[r2SCAN] trigonal Al3 La9 N2 in P-3m1, trigonal: electrons per atom (filled shells, La 5d) = 2.0, band centre from the Fermi level (filled shells, La 5d) = -1.60 eV, electrons per atom (filled shells, La 4f) = 0.1, band centre from the Fermi level (filled shells, La 4f) = -1.73 eV, electrons per atom (filled shells, Al 3p) = 2.2, band centre from the Fermi level (filled shells, Al 3p) = -1.22 eV
[r2SCAN+U] orthorhombic O15 Sr1 V10 in Cmce, orthorhombic: largest spin moment within a sphere = 1.73 μB, best other order less best altermagnet = 0.0 meV per magnetic atom
[r2SCAN] cubic Fe1 La1 Sc3 in Pm-3m, cubic: electrons per atom (filled shells, Fe 3d) = 7.1, band centre from the Fermi level (filled shells, Fe 3d) = -1.62 eV
[r2SCAN] tetragonal Co2 Cs1 Se2 in I4/mmm, tetragonal: bulk modulus = 40 GPa
[LDA] Sc6HfZrCu4 in I4/mmm: calculated band gap = 0.00 eV
[PBEsol] Sc2TiGeC in P4/mmm (remark: without LO-TO splitting): highest zone-center phonon frequency = 624 cm⁻¹
[r2SCAN with HSE06 band edges] tetragonal Cu2 Rb2 S4 Ti1 in P4_2/mcm, tetragonal, H_i (remark: further charges may be stable): transition level above valence band (+1/-1) = 1.73 eV, transition level below conduction band (+1/-1) = 0.90 eV
[r2SCAN] orthorhombic Ag2 Hg1 S4 Si1 in Pmn2_1, orthorhombic: highest phonon frequency = 534 cm-1, highest longitudinal phonon frequency at gamma = 534 cm-1, mean phonon frequency = 198 cm-1, Debye temperature of the mean phonon frequency = 380 K, widest phonon gap = 95 cm-1, zero point energy = 36.9 meV/atom
[PBEsol+DMFT at 600 K with a fixed double counting] L21 Mn2TiAl, double counting: fixed, bands: pbesol, kelvin: 600: magnetic ions' share of the states at the poorer edge of the gap by DMFT, taken as 0 if there is no gap or a wide band sets it = 0.00 %
[r2SCAN+rVV10] cubic Cu3Au(110)/rhombohedral LaAlO3(11-20) interface: shortest distance across = 1.86 Å, interface dipole = 0.49 eV
[r2SCAN] monoclinic Ca1 Pt2 Sb1 Sn1 in P2_1/m, monoclinic: field gradient Vzz (Sb) = 3.23 ×10²¹ V/m², field gradient's asymmetry (Sb) = 0.25, quadrupole coupling size (Sb) = 42.4 MHz, highest NQR line (Sb) = 12.6 MHz
[r2SCAN+U] ludwigite-type Ni2GaO2(BO3): mean electron effective mass = 5.50 electron masses
[r2SCAN] tetragonal Ac1 Pd1 Si3 in I4mm, tetragonal: bulk modulus = 106 GPa
[r2SCAN] tetragonal Ag1 Ga5 S8 in P-42m, tetragonal: highest polar longitudinal frequency = 396 cm-1
[r2SCAN] orthorhombic Dy1 Ga1 in Cmcm, orthorhombic: vibrational free energy (50 K) = 21 meV/atom, vibrational free energy (100 K) = 15 meV/atom, vibrational free energy (200 K) = -11 meV/atom, vibrational free energy (298 K) = -48 meV/atom, vibrational free energy (600 K) = -208 meV/atom, vibrational free energy (1000 K) = -479 meV/atom
[r2SCAN] orthorhombic Hf1 Ti2 in Cmcm, orthorhombic: unscreened plasma energy of free electrons = 3.41 eV, least unscreened plasma energy over polarisations = 2.51 eV, lowest plasmon = 9.56 eV, plasmonic quality −ε1/ε2 at 633 nm = 0.03, sunlight absorbed by an opaque piece = 40 %, daylight through a 10 nm film = 18 %